Simulation summary

Q: What does r2SCAN+rVV10 give for cubic PtAl(100) on top of tetragonal ZrO$_{2}$(001)?
A: The minimum interfacial distance is 1.80 Å and the potential step due to the interface dipole is -0.126 eV.